First-principles data

Q: What does an independent-particle absorption spectrum (r2SCAN, shifted to HSE06's gap) give for Sr₂Ca₂Bi₂O [I4/mmm] (gap: HSE06, wavelength: 248, thickness: 500)?
A: The theoretical height of the onset of absorption above the band gap is 0.15 eV, the refractive index at 248 nm is 2.11 and the birefringence at 248 nm is 0.254.

Q: What does r2SCAN with HSE06 band edges give for Li_Be in ZnBeGe₂N₄ [I4̄] (remark: further charges may be stable)?
A: The transition level above valence band (0/-1) is 0.64 eV and the transition level below conduction band (0/-1) is 3.18 eV.

Task: estimate the r2SCAN meta-GGA result for FePt₆Cu₅ [Immm].
Answer: sizes of spin moments (with spin-orbit coupling, Fe) 3.49 μB, sizes of spin moments (with spin-orbit coupling, Pt) 0.16 μB and net spin moment (with spin-orbit coupling) 4.59 μB per formula unit

Task: estimate the r2SCAN+rVV10 result for Sr₃PbTe₄ [Pmmm].
Answer: energy above hull 12 meV/atom, cohesive energy 4.01 eV/atom, density 5.59 g/cm³ and formation energy with spin-orbit coupling -1.608 eV/atom

Q: What does r2SCAN meta-GGA give for BaPbSn₂O₆ [Amm2] (biaxially strained by +1% in the (001) plane)?
A: The theoretical smallest direct gap is 1.960 eV.

Q: What does r2SCAN meta-GGA give for ordered Hf₀.₂₅Zr₀.₇₅O₂ [I4̄2m]?
A: The rms displacement along one axis (O, 0 K) is 5.5 pm, the rms displacement along one axis (O, 300 K) is 8.1 pm, the rms displacement along one axis (Zr, 0 K) is 3.3 pm, the rms displacement along one axis (Zr, 300 K) is 6.5 pm, the rms displacement along one axis (Hf, 0 K) is 2.9 pm and the rms displacement along one axis (Hf, 300 K) is 6.6 pm.

Q: What does SG4 give for SrSeF₆ [C2/m]?
A: The mean electronic relative permittivity is 2.227 and the long-wavelength refractive index (mean over directions) is 1.492.

Task: estimate the HSE06 hybrid DFT result for a random alloy of La1.792Lu0.208O3 [Ia-3].
Answer: theoretical band gap with spin-orbit coupling 4.81 eV

Q: What does r2SCAN meta-GGA give for In in place of Si at the interface of PtSi(001) on Si(001) (0.84×10¹⁴ per cm²) (remark: the Fermi level reaches a band edge; an idealized interface; this method failed its lab check)?
A: The electron barrier is 0.71 eV and the hole barrier is 0.07 eV.

Task: estimate the r2SCAN meta-GGA result for FeAlGe₂ [R3̄m].
Answer: density 5.61 g/cm³, energy above competing phases 105 meV/atom, cohesive energy 4.02 eV/atom and states at Fermi level 0.25 per eV per atom

Q: What does r2SCAN with HSE06 band edges give for Si_Mg in Ca₄MgSi₂N₆ [Fddd] (remark: further charges may be stable)?
A: The unpaired electrons (charge +2) is 0.00, the unpaired electrons (charge 0) is 0.00, the unpaired electrons (charge -1) is 1 and the unpaired electrons (charge -2) is 0.00.

Task: estimate the r2SCAN+rVV10 result for Ba₃P₄ [Fdd2] (300 K).
Answer: cubic forces at classical thermal displacements percent of harmonic 22, four phonon percent of heat carrying phonons scattering 10 and tunnelling percent of conductivity 7

Task: estimate the r2SCAN meta-GGA result for CrAuAl2 [P4/mmm].
Answer: field gradient Vzz (Cr) -0.71 ×10²¹ V/m², field gradient's asymmetry (Cr) 0.70, quadrupole coupling size (Cr) 2.58 MHz, highest NQR line (Cr) 1.39 MHz, field gradient Vzz (Al) 1.48 ×10²¹ V/m² and field gradient's asymmetry (Al) 0.22

Q: What does r2SCAN+U shifted to the HSE06 gap give for BaMnF₆ [R3̄m]?
A: The refractive index at 589 nm (across c) is 1.64 and the refractive index at 589 nm (along c) is 1.67.

Task: estimate the r2SCAN+rVV10 result for C20H16Cl2O4S2 [P-1].
Answer: mean Bader charge (C) -0.03 e, mean Bader charge (H) 0.08 e, mean Bader charge (O) -1.37 e, mean Bader charge (S) 2.65 e and mean Bader charge (Cl) -0.23 e

Q: What does HSE06 hybrid DFT give for As_Ge in LiCa₇Ge₃H₃ [Pnma] (4c lattice site at (0.39, 0.25, 0.42) in reduced coordinates)?
A: The transition level above valence band (+1/0) is 1.23 eV and the transition level below conduction band (+1/0) is 0.01 eV.